Computed values

Sr3LaSbTe3 (P4/mmm, No. 123) was studied in r²SCAN+rVV10, where its magnetic moment per formula unit equals 0.00 μB. Mg3FeSi2O8 (Pmc21, No. 26) was studied in PBEsol0 (remark: other calculations of this phase find no net moment), where its magnetic moment equals 4.00 μB per formula unit. Within DFT-PBEsol, HfFeSi (Pnma, No. 62) is found to have a total spin moment of 0.00 μB per formula unit. GdPd7Be (F-43m, No. 216) was studied in DFT-r2SCAN (remark: the magnetic order is undecided), where its total magnetic moment equals 7.08 μB per formula unit. TiFe3In2 (P4/mmm, No. 123) was studied in DFT-r2SCAN (remark: doubtful; another spin order may be lower), where its total magnetic moment per formula unit equals 6.38 Bohr magnetons. Within DFT-PBE, Ru2Ni3Sn2 (Pnma, No. 62) is found to have a total magnetic moment of 0.00 μB/formula unit. SnSb2As2 (R-3m, No. 166) was studied in rev-vdW-DF2, where its total magnetic moment equals 0.00 μB/formula unit. Within DFT-r2SCAN, Ti4MoBi2 (I4/mcm, No. 140) is found to have a total magnetic moment of 0.00 μB per formula unit.